Simulation summary

r²SCAN+rVV10 predicts that SiS (silicon(II) sulfide) (Cmc21) (remark: without LO-TO splitting) has a top optical phonon of 596 cm-1.

DFT-r2SCAN predicts that HfCrMn (Imma) has a volume of 15.8 Å³/atom.

AM05 gives TaAs (tantalum monoarsenide) (I41md) (ε_[001] = +1%, uniaxial) a lowest optical phonon at the zone centre (negative if imaginary) of 125.3 cm⁻¹.

r²SCAN+U predicts that Sr2MnGe2O7 (P-421m) has a rms displacement at 298 K (O, c) of 0.099 Å and a rms displacement at 298 K (O, perpendicular to c) of 0.136 Å.

DFT-r2SCAN predicts that CaPdTe (P63/mmc) has a bulk modulus of 64 GPa.

DFT (LDA) predicts that ZrTe2S6 (C2/m) ((001) biaxial strain, ε = -1%) has a theoretical band gap of 0.85 eV.

DFT-r2SCAN predicts that the Si(Al)–Zn(Al) complex in alpha-aluminium oxide has a metastable transition level above valence band (-1/-2) of 5.97 eV.

DFT-r2SCAN predicts that Ca4LaS5 (I4/mmm) has a bulk modulus of 66 GPa.

DFT-r2SCAN predicts that Mn5CuAl6 (Cmmm) has a bulk modulus of 102 GPa.

DFT-r2SCAN predicts that the (100) face of VCr2Ga (Ama2) (a half layer of Cr termination above VCrGa, pattern: 2 of 2 that end so) has a work function of 4.18 eV.

Experimentally, TiBr2 (P-3m1) has a formation enthalpy of -398 kJ/mol (CdI2 type). BLYP predicts that TiBr2 (titanium(II) bromide) (P-3m1) (remark: it relaxed far from the starting structure) has an energy of formation of -1.14 eV/atom.

DFT-HSE06 predicts that Zn3PdGa2Al3 (P-62m) (remark: doubtful: the cell is unstable against strain in DFT) has an elastic constant C11 of 137.6 GPa, an elastic constant C12 of 71.52 GPa, an elastic constant C13 of 69.31 GPa, an elastic constant C33 of 75.92 GPa and an elastic constant C44 of -23.75 GPa.

r²SCAN+rVV10 predicts that BiSnBS4 (P21) has a mean phonon frequency (Bi) of 77 cm-1, a mean phonon frequency (Sn) of 87 cm-1, a mean phonon frequency (B) of 643 cm-1 and a mean phonon frequency (S) of 237 cm-1.

DFT-r2SCAN predicts that Ti4FeRh3 (P4/mmm) has a mean spins within spheres (Fe) of 1.70 μB.

DFT-r2SCAN predicts that Ir2TiAl (I4/mmm) has a volume of 14.2 Å³/atom.

Measurements on SnO2 (P42/mnm) find a band gap of 3.6 eV (n-type). B3LYP gives rutile SnO2 (P42/mnm) (on the r2SCAN structure) a theoretical band gap of 3.08 eV.

DFT-r2SCAN gives Sr2P7Br (P213) an energy of formation of -0.86 eV/atom.

r²SCAN+rVV10 predicts that tetragonal CoSn2(110) on rhombohedral LaAlO3(10-11) (remark: this method failed a lab check: work of separation) has a work of separation of 0.814 J/m².

DFT-r2SCAN gives Mg2Sc3CrS8 (R-3m) a hole mass (in the ab plane) of 1.0 m_e and a hole mass (along c) of 4.3 m_e.

r²SCAN+rVV10 predicts that Au2InAlTe4 (I-4) has an energy above hull of 46 meV/atom, a cohesive energy of 3.27 eV/atom, a density of 6.98 g/cm³ and a formation energy with spin-orbit coupling of -0.256 eV/atom.

DFT-r2SCAN predicts that LaScMnGe2 (I-4m2) has a states at the Fermi level of 0.12 per eV per atom.

DFT (LDA) predicts that K2NaAg3Sb2 (R-3m) has a hole mass (harmonic mean over directions) of 0.630 m_e.

r²SCAN+rVV10 gives Ba3ZnGa (Cmcm) a bulk modulus of 17 GPa.

r²SCAN+rVV10 gives CuAlTe2 (copper aluminum telluride) (I-42d) a hydrostatic bulk modulus of 58.9 GPa.